First-principles data

We ran DFT (r2SCAN) on Sr2MgPoO6 in R3 and found that its cell volume V (hexagonal axes) is 442.5 Å³ and its number of formula units Z is 3.
When Rb2LiRhF6 in Fm-3m is calculated with hybrid DFT (HSE06), the cell volume V (40 atoms) is 567.6 Å³ and the volume per atom is 14.19 Å³.
When beryllium carbide in #225 is calculated with optB86b-vdW, the cell volume V (Z = 4) is 81.51 Å³.
We ran DFT-PBEsol on Ti2BAs in #63 and found that its cell volume V is 213.0 Å³ and its number of formula units Z is 4.
When SnPtGe in #216 is calculated with SOGGA, the cell volume V is 240.2 Å³, the number of formula units Z is 4 and the volume per atom is 20.01 Å³.
We ran HSE06+D3 on (ICl3O)(Cl2) in #8 and found that its cell volume V is 405.3 Å³, its number of formula units Z is 2 and its volume per atom is 28.95 Å³.
We ran r2SCAN+rVV10 on K5LaBi4Te10 in C2/m and found that its cell volume V (40 atoms) is 1472 Å³.
We ran r2SCAN+rVV10 on In31NbSe32 in #160 and found that its cell volume V (hexagonal axes) is 5593 Å³ and its number of formula units Z is 3.
When Nb2W7 in #164 is calculated with DFT (r2SCAN), the cell volume V is 146.9 Å³, the number of formula units Z is 1 and the volume per atom is 16.32 Å³.
We ran r2SCAN+D3(BJ) on ZrAuCl6 in #2 and found that its cell volume V (8 atoms) is 201.0 Å³.
We ran r2SCAN+rVV10 on α-beryllium sulfate and found that its cell volume V (12 atoms) is 135.1 Å³.
We ran PET-OMAD-S (machine-learned potential) on B2 ScCd and found that its cell volume V (Z = 1) is 42.29 Å³.
We ran r2SCAN+rVV10 on Hg3Cl2 in #205 and found that its cell volume V (Z = 4) is 681.6 Å³.
We ran DFT-PBEsol on Na2Zn2CSe in #99 and found that its cell volume V (Z = 1) is 103.4 Å³.
When rhombohedral SbI3 in R-3 is calculated with PBE+D3(BJ), the cell volume V (hexagonal axes) is 967.4 Å³, the number of atoms in the cell is 24 and the volume per atom is 40.31 Å³.
We ran DFT-PBEsol on LaZnGe in #191 and found that its cell volume V is 134.1 Å³, its number of atoms in the cell is 6 and its volume per atom is 22.34 Å³.
When MoTcCl7 in #12 is calculated with r2SCAN+rVV10, the cell volume V (Z = 4) is 853.6 Å³.
When TaTiO4 in Cmmm is calculated with PET-OMat-S (machine-learned potential), the cell volume V is 137.5 Å³ and the number of formula units Z is 2.
We ran r2SCAN+rVV10 on Li2WS4 in I-42m and found that its cell volume V is 337.1 Å³ and its number of formula units Z is 2.
When BaY4Ca in #123 is calculated with DFT (r2SCAN), the cell volume V is 229.8 Å³, the number of formula units Z is 1 and the volume per atom is 38.30 Å³.
When Tl4GaI5 in #79 is calculated with r2SCAN+rVV10, the cell volume V (Z = 2) is 809.6 Å³.
When KSnAs in #186 is calculated with DFT-PBE, the cell volume V (6 atoms) is 198.0 Å³.
We ran PET-OMat-S (machine-learned potential) on In2Al2SbAs3 in #115 and found that its cell volume V is 223.3 Å³, its number of formula units Z is 1 and its volume per atom is 27.91 Å³.
When barium hexafluorosilicate in #166 is calculated with SevenNet-l3i5 (machine-learned potential), the cell volume V (hexagonal axes, 24 atoms) is 330.5 Å³.
When TiCu8 in #139 is calculated with DFT (r2SCAN), the cell volume V is 216.7 Å³ and the number of formula units Z is 2.
When SrYRu2Ge2 in #99 is calculated with DFT-PBEsol, the cell volume V (6 atoms) is 127.3 Å³.
When MnCoAs in #25 is calculated with PET-OMat-S (machine-learned potential), the cell volume V (Z = 2) is 79.09 Å³ and the volume per atom is 13.18 Å³.
We ran PET-OMAD-S (machine-learned potential) on SrCa3Ir2Rh6 in #160 and found that its cell volume V (hexagonal axes) is 631.9 Å³, its number of formula units Z is 3 and its volume per atom is 17.55 Å³.
We ran DFT-PBEsol on Ir3Ga in Pm-3m and found that its cell volume V (Z = 1) is 56.44 Å³ and its volume per atom is 14.11 Å³.
We ran PET-OMAD-S (machine-learned potential) on cadmium germanium arsenide in #25 and found that its cell volume V is 100.7 Å³ and its number of formula units Z is 1.
When ScHOSe in #11 is calculated with DFT-PBEsol, the cell volume V (Z = 2) is 111.5 Å³ and the volume per atom is 13.94 Å³.
When ZnIn3Al6 in #1 is calculated with DFT-PBEsol, the cell volume V is 198.4 Å³ and the number of formula units Z is 1.